Computed values

Compound; Space group; Functional; Result
C₁₀H₈O₄; P-1, no. 2; r²SCAN+rVV10; "hole effective mass along the a axis 1.7 m_e; hole band mass in a direction inclined at 4° to [001] 12 m_e"
bismuth titanium tungsten oxide Bi₆Ti₃WO₁₈; P1, no. 1; DFT-r2SCAN; "m* of holes at 4° from the a-axis 3.3 m_e; hole effective mass at 4° from the b axis 7.9 m_e; valence-band hole effective mass at an angle of 2° to the reciprocal axis c* 44 m_e"
rubidium cerium bromide Rb₂CeBr₈; C2/m, no. 12; r²SCAN+rVV10; "hole effective mass along the b axis 0.79 m_e; hole band mass in a direction inclined at 17° to [001] 5.9 m_e; hole mass 17° off the bc-plane normal 17 m_e"
ZnAl₂SeS₃; P1, no. 1; DFT-r2SCAN; "hole mass along an axis tilted 8° from [110] 0.67 m_e; valence-band hole effective mass at an angle of 17° to the reciprocal axis c* 2.2 m_e; hole mass along an axis tilted 15° from [1−10] 8.7 m_e"
cesium potassium lead fluoride Cs₂KPbF₈; P2/m, no. 10; DFT-r2SCAN; "hole band mass in a direction inclined at 4° to [001] 5.0 m_e; hole effective mass along the b axis 32 m_e"
Li3BO3; P21/c; DFT-r2SCAN; "hole band mass in a direction inclined at 4° to [001] 3.0 m_e; hole effective mass along the b axis 3.8 m_e; hole mass 4° off the bc-plane normal 16 m_e"
Nd3DyS6; R-3; r²SCAN+rVV10; "mh (∥ ab) 1.2 m_e; c-axis hole effective mass 3.0 m_e"
FrY2F7; Cmmm; DFT-r2SCAN; "hole effective mass along the b axis 3.3 m_e; hole effective mass along the a axis 4.3 m_e; c-axis hole effective mass 4.8 m_e"
magnesium cadmium tin oxide MgCdSnO₄; Imma, no. 74; DFT-r2SCAN; "hole effective mass along the b axis 0.84 m_e; c-axis hole effective mass 5.2 m_e; hole effective mass along the a axis 8.5 m_e"
Li₂SiOS₂; Cmc2₁, no. 36; DFT-r2SCAN; "hole effective mass along the a axis 0.80 m_e; c-axis hole effective mass 1.6 m_e; hole effective mass along the b axis 4.1 m_e"
strontium arsenide Sr₄As₃; Pbam, no. 55; r²SCAN+rVV10; "hole effective mass along the a axis 0.42 m_e; hole effective mass along the b axis 1.6 m_e; c-axis hole effective mass 1.8 m_e"
rubidium lithium palladium oxide Rb₂Li₁₄Pd₃O₁₄; Immm, no. 71; DFT-r2SCAN; "hole effective mass along the a axis 4.0 m_e; hole effective mass along the b axis 5.1 m_e; c-axis hole effective mass 40 m_e"